Ga₀.₅₆₂₅In₀.₄₃₇₅Sb/AlSb heterojunction, (001) orientation, at the in-plane lattice constant of In₀.₅₆₂₅Al₀.₄₃₇₅Sb
functional: HSE06 + spin-orbit coupling
conduction band offset Ec(second layer) − Ec(first layer): 0.659 eV
valence band offset Ev(first layer) − Ev(second layer): 0.381 eV
computed band gap Eg of the first layer: 0.0959 eV
computed band gap Eg of the second layer: 1.14 eV

InP₀.₆₂₅As₀.₃₇₅/Al₀.₁₈₇₅In₀.₈₁₂₅As heterojunction, (001) orientation, at the in-plane lattice constant of InP
functional: HSE06 + spin-orbit coupling
conduction band offset Ec(second layer) − Ec(first layer): -0.026 eV
valence band offset Ev(first layer) − Ev(second layer): -0.178 eV
computed band gap Eg of the first layer: 0.956 eV
computed band gap Eg of the second layer: 0.751 eV

NaNbO₃/CaZrO₃ heterojunction, (001) orientation, at the in-plane lattice constant of GdScO₃
functional: a dielectric-dependent hybrid + spin-orbit coupling
remark: this method failed a lab check: barrier for electrons
conduction band offset Ec(second layer) − Ec(first layer): 2.44 eV

Sr₀.₅Ba₀.₅HfO₃/PbSnO₃ heterojunction, (001) orientation, at the in-plane lattice constant of NdScO₃
functional: a dielectric-dependent hybrid + spin-orbit coupling
remark: this method failed a lab check: barrier for electrons
conduction band offset Ec(second layer) − Ec(first layer): -1.975 eV

GaAs0.5Sb0.5/In0.0625Al0.9375As on InP(001)
functional: HSE06 + spin-orbit coupling
conduction band offset Ec(second layer) − Ec(first layer): 0.152 eV
valence band offset Ev(first layer) − Ev(second layer): 0.767 eV
computed band gap Eg of the first layer: 0.741 eV
computed band gap Eg of the second layer: 1.66 eV

Ga₀.₄₃₇₅In₀.₅₆₂₅As/In₀.₁₂₅Al₀.₈₇₅As₀.₆₂₅Sb₀.₃₇₅ heterojunction, (001) orientation, at the in-plane lattice constant of InP
functional: HSE06 + spin-orbit coupling
conduction band offset Ec(second layer) − Ec(first layer): 0.946 eV
valence band offset Ev(first layer) − Ev(second layer): 0.0412 eV
computed band gap Eg of the first layer: 0.601 eV
computed band gap Eg of the second layer: 1.59 eV

ZnTe₀.₃₇₅S₀.₆₂₅/Cd₀.₆₂₅Zn₀.₃₇₅S heterojunction, (110) orientation, at the in-plane lattice constant of GaAs
functional: HSE06 + spin-orbit coupling
conduction band offset Ec(second layer) − Ec(first layer): -0.533 eV
valence band offset Ev(first layer) − Ev(second layer): 0.989 eV
computed band gap Eg of the first layer: 1.987 eV
computed band gap Eg of the second layer: 2.442 eV

AlP₀.₁₈₇₅As₀.₈₁₂₅/GaAs heterojunction, (110) orientation, at the in-plane lattice constant of GaAs
functional: HSE06 + spin-orbit coupling
conduction band offset Ec(second layer) − Ec(first layer): -0.028 eV
valence band offset Ev(first layer) − Ev(second layer): -0.654 eV
computed band gap Eg of the first layer: 1.986 eV
computed band gap Eg of the second layer: 1.304 eV

InP₀.₁₂₅As₀.₈₇₅/GaSb heterojunction, (001) orientation, at the in-plane lattice constant of GaSb
functional: HSE06 + spin-orbit coupling
conduction band offset Ec(second layer) − Ec(first layer): 0.823 eV
valence band offset Ev(first layer) − Ev(second layer): -0.578 eV
computed band gap Eg of the first layer: 0.344 eV
computed band gap Eg of the second layer: 0.589 eV

Ga₀.₅₆₂₅Al₀.₄₃₇₅P/In₀.₄₃₇₅Al₀.₅₆₂₅As₀.₂₅P₀.₇₅ heterojunction, (001) orientation, at the in-plane lattice constant of AlAs₀.₆₈₇₅P₀.₃₁₂₅
functional: HSE06 + spin-orbit coupling
conduction band offset Ec(second layer) − Ec(first layer): 0.161 eV
valence band offset Ev(first layer) − Ev(second layer): -0.031 eV
computed band gap Eg of the first layer: 1.903 eV
computed band gap Eg of the second layer: 2.032 eV

CaSn₀.₇₅Zr₀.₂₅O₃/KTaO₃ heterojunction, (001) orientation, at the in-plane lattice constant of KTaO₃
functional: a dielectric-dependent hybrid + spin-orbit coupling
remark: this method failed a lab check: barrier for electrons
conduction band offset Ec(second layer) − Ec(first layer): -1.344 eV

Ga₀.₅₆₂₅In₀.₄₃₇₅P/Al₀.₇₅Ga₀.₂₅P₀.₈₁₂₅Sb₀.₁₈₇₅ heterojunction, (001) orientation, at the in-plane lattice constant of GaAs
functional: HSE06 + spin-orbit coupling
conduction band offset Ec(second layer) − Ec(first layer): -0.274 eV
valence band offset Ev(first layer) − Ev(second layer): -0.146 eV
computed band gap Eg of the first layer: 1.955 eV
computed band gap Eg of the second layer: 1.535 eV

In0.8125Ga0.1875As/In0.4375Ga0.5625As on InP(001)
functional: HSE06 + spin-orbit coupling
conduction band offset Ec(second layer) − Ec(first layer): 0.134 eV
valence band offset Ev(first layer) − Ev(second layer): 0.0714 eV
computed band gap Eg of the first layer: 0.421 eV
computed band gap Eg of the second layer: 0.627 eV

Cd₀.₈₇₅Mg₀.₁₂₅Se₀.₀₆₂₅Te₀.₉₃₇₅/CdTe heterojunction, (001) orientation, at the in-plane lattice constant of CdTe
functional: HSE06 + spin-orbit coupling
conduction band offset Ec(second layer) − Ec(first layer): -0.022 eV
valence band offset Ev(first layer) − Ev(second layer): -0.089 eV
computed band gap Eg of the first layer: 1.377 eV
computed band gap Eg of the second layer: 1.266 eV

Ga₀.₃₇₅Al₀.₆₂₅P/Ga₀.₈₇₅Al₀.₁₂₅P heterojunction, (110) orientation, at the in-plane lattice constant of GaP
functional: HSE06 + spin-orbit coupling
conduction band offset Ec(second layer) − Ec(first layer): 0.310 eV
valence band offset Ev(first layer) − Ev(second layer): -0.283 eV
computed band gap Eg of the first layer: 2.199 eV
computed band gap Eg of the second layer: 2.226 eV

Ge0.5Si0.5/Ge0.15625Si0.84375 heterojunction, (001) orientation, at the in-plane lattice constant of Ge0.5Si0.5
functional: HSE06 + spin-orbit coupling
conduction band offset Ec(second layer) − Ec(first layer): -0.312 eV
valence band offset Ev(first layer) − Ev(second layer): 0.192 eV
computed band gap Eg of the first layer: 0.968 eV
computed band gap Eg of the second layer: 0.849 eV

InSb/Al0.25In0.75Sb heterojunction, (110) orientation, at the in-plane lattice constant of Al0.25In0.75Sb
functional: HSE06 + spin-orbit coupling
conduction band offset Ec(second layer) − Ec(first layer): 0.215 eV
computed band gap Eg of the second layer: 0.531 eV

MgS/Zn0.625Cd0.375S on ZnSe(001)
functional: HSE06 + spin-orbit coupling
conduction band offset Ec(second layer) − Ec(first layer): -0.848 eV
valence band offset Ev(first layer) − Ev(second layer): -1.057 eV
computed band gap Eg of the first layer: 4.539 eV
computed band gap Eg of the second layer: 2.634 eV

GaSb/GaSb₀.₈₁₂₅As₀.₁₈₇₅ heterojunction, (110) orientation, at the in-plane lattice constant of GaSb
functional: HSE06 + spin-orbit coupling
conduction band offset Ec(second layer) − Ec(first layer): -0.329 eV
valence band offset Ev(first layer) − Ev(second layer): 0.048 eV
computed band gap Eg of the first layer: 0.593 eV
computed band gap Eg of the second layer: 0.312 eV

GaAs0.4375Sb0.5625/Al0.125Ga0.875As0.1875Sb0.8125 on InP(001)
functional: HSE06 + spin-orbit coupling
conduction band offset Ec(second layer) − Ec(first layer): 0.289 eV
valence band offset Ev(first layer) − Ev(second layer): -0.178 eV
computed band gap Eg of the first layer: 0.693 eV
computed band gap Eg of the second layer: 0.803 eV

AlN/GaN heterojunction, (0001) orientation, at the in-plane lattice constant of GaN
functional: HSE06 + spin-orbit coupling
conduction band offset Ec(second layer) − Ec(first layer): -1.370 eV
computed band gap Eg of the first layer: 5.080 eV
computed band gap Eg of the second layer: 3.223 eV
experimental value: the interface of GaN with AlN: conduction band offset = 2.05 eV (in size, (0001) face)

NaSbO3/NaTa0.5Nb0.5O3 on NaTa0.5Nb0.5O3(001)
functional: a dielectric-dependent hybrid + spin-orbit coupling
remark: this method failed a lab check: barrier for electrons
conduction band offset Ec(second layer) − Ec(first layer): 1.000 eV

Sn0.09375Si0.90625/Ge0.75Si0.25 heterojunction, (001) orientation, at the in-plane lattice constant of Ge0.75Si0.25
functional: HSE06 + spin-orbit coupling
conduction band offset Ec(second layer) − Ec(first layer): 0.503 eV
computed band gap Eg of the second layer: 0.925 eV

Ga₀.₀₆₂₅In₀.₉₃₇₅P/Al₀.₄₃₇₅In₀.₅₆₂₅As heterojunction, (110) orientation, at the in-plane lattice constant of InP
functional: HSE06 + spin-orbit coupling
conduction band offset Ec(second layer) − Ec(first layer): 0.174 eV
valence band offset Ev(first layer) − Ev(second layer): -0.225 eV
computed band gap Eg of the first layer: 1.351 eV
computed band gap Eg of the second layer: 1.299 eV